Simulation summary

When Sr2SF2 in P-3m1 is calculated with HSE06, the calculated band gap is 4.6 eV. When Pd4CoFe in C2/m is calculated with r2SCAN, the volume magnetization μ0M is 0.91 T and the degree of spin polarisation at the Fermi energy is -48 %. We ran DD-RSH-CAM on Li(Mg) in ordered Mg0.25Cd0.75S in P-43m and found that its E(−1/+1) - E_VBM is 1.03 eV and its E_CBM - E(−1/+1) is 2.36 eV. When Zr2NiGa8 in P4/mmm is calculated with r2SCAN, the absorption cross section per particle volume (C_abs/V) for a small sphere immersed in water, 400 to 700 nm is 13 μm²/μm³ and the absorption cross section per particle volume (C_abs/V) for a small sphere immersed in water, 700 to 1350 nm is 4.4 μm²/μm³. We ran r²SCAN+rVV10 on amorphous In56W17Al15Si12 oxide (remark: a learned potential made the glass; this method failed its lab check; its conductivities tend to be low) and found that its κAF at room temperature is 0.618 W m-1 K-1 and its thermal diffusivity α at room temperature is 0.272 mm²/s. When ordered Pd4Te0.5S0.5 in P-4 is calculated with PET-MAD-S 1.6 (machine-learned potential), the volume is 16 Å3/atom. When Ni on In's site in amorphous In2O3 is calculated with HSE06 (remark: this method missed its lab check; a learned potential made the glass), the σ[ε_vert(-1→0) − E_VBM] over sites is 0.19 eV. When Hf3MgAs4 in Pm-3m is calculated with HSE06 (remark: without LO-TO splitting), the highest Γ-point phonon frequency is 255 1/cm.